Calculated properties

| compound | space group | system | theory | result |
|---|---|---|---|---|
| K4LaCe3S8 | R-3m, #166 | - | r2SCAN+rVV10 | principal EFG component V_zz at the La site 6.04 ×10²¹ V/m²; η_Q(La) 0.00; La quadrupolar coupling constant C_Q (absolute value) 30.1 MHz; highest pure quadrupole resonance frequency of lanthanum 6.45 MHz |
| Sr4Pd3Ge | Pmm2, #25 | - | r2SCAN | colour parameter L* 74; CIE a* -4; b* (CIELAB color) 9; C* value in CIELAB color space 10 |
| CrZrTiO6 | P42nm | - | r2SCAN+SOC | magneto-crystalline anisotropy energy density K_MCA 0.13 MJ/m³; magnetocrystalline anisotropy energy 0.077 meV per magnetic atom; anisotropy field 1.3 T; magnetic hardness parameter κ 1.67; upper limit of the energy product 11 kJ/m³; spin part of the magnetisation 0.24 T |
| Sr2AlZrS5 | Cmc21, #36 | - | r2SCAN | magnetisation μ_0M 0.023 T; spin polarization at E_F 63 % |
| FeNi4PdSb | P4/mmm, #123 | - | MACE-MPA-0 (machine-learned potential) | mean atomic volume 14.1 Å^3/atom |
| Y2PdIn | P4/mmm, #123 | - | r2SCAN | bulk resistivity times mean free path along the axis where the product is largest 17.2 ×10⁻¹⁶ Ω m² |
| CaAlO2 | I41/a | - | r2SCAN | crystal density 2.29 g/cc; formation energy ΔE_cp relative to the most competing phases 275 meV/atom; E_coh per atom 5.59 eV atom⁻¹ |
| MnNbO3F | P21/m, #11 | - | HSE06 | calculated band gap 3.74 eV |
| CaIn6Ga2 | C2/m, #12 | - | r2SCAN | average net Bader charge per Ca atom 1.32 e; average net Bader charge per In atom -0.07 e; average net Bader charge per Ga atom -0.44 e |
| CaPd4P3 | P4/mmm | - | r2SCAN | Bader volume averaged over Ca sites 12.6 Å³; Bader volume averaged over Pd sites 17.0 Å³; Bader volume averaged over P sites 16.2 Å³ |
| SiPN3 | P21, #4 | - | HSE06 | mean atomic volume 11.2 Å^3/atom |
| ScTi3C3N | P4/nmm, #129 | (001) facet | r2SCAN | work function Φ 2.97 eV |
| Ce2H2IBr3 | P3m1, #156 | - | r2SCAN+rVV10 | electron occupation of the 5d subshell per cerium atom 1.8; electron occupation of the 4f subshell per cerium atom 1.2; VBM-referenced center of mass of the occupied Ce 4f partial DOS -0.35 eV; electron occupation of the 1s subshell per hydrogen atom 1.1; VBM-referenced center of mass of the occupied H 1s partial DOS -3.42 eV; electron occupation of the 5p subshell per iodine atom 5.2 |
| MgSe (100) grown on Ba3GeO (010) | - | - | r2SCAN+rVV10 | interface separation energy 0.70 J m-2; minimum distance across the interface d_min 1.93 angstrom; interfacial dipole energy 1.31 eV |
| ScCo2Al2 | I4/mmm, #139 | - | HSE06 | calculated band gap 0.00 eV |
| RbNa2As | Fm-3m, #225 | - | PBEsol | lowest optical phonon frequency at Γ (imaginary shown as negative) 79.65 cm^-1 |